Zn2(TeO3)Cl2 in P21/m by hybrid DFT (HSE06) => calculated VBM–CBM gap 4.14 eV
monoclinic NaSiO(AsO4) in C2/c, monoclinic by DFT (r2SCAN) => calculated VBM–CBM gap 3.84 eV
chalcopyrite silver aluminum diselenide by hybrid DFT (HSE06) => calculated VBM–CBM gap 2.34 eV [observed: band gap = 2.55 eV (chalcopyrite)]
rhombohedral cesium gold antimonide (Cs3Au3Sb2) in R-3m, rhombohedral by hybrid DFT (HSE06) => calculated VBM–CBM gap 1.80 eV
orthorhombic lead titanium hafnium oxide (Pb2TiHfO6) in Pmm2, orthorhombic by DFT (PBE) => calculated VBM–CBM gap 2.28 eV
orthorhombic thallium lutetium mercury selenide (TlLuHgSe3) in Cmcm, orthorhombic by an optimally tuned hybrid with spin-orbit coupling => calculated VBM–CBM gap 2.14 eV
tetragonal GaBAs2 in P-4m2, tetragonal, (001) in-plane biaxial strain of +1% by PBEsol0 => calculated VBM–CBM gap 1.70 eV
orthorhombic molybdenum(IV) fluoride in Cmmm, orthorhombic by r2SCAN+U => calculated VBM–CBM gap 2.84 eV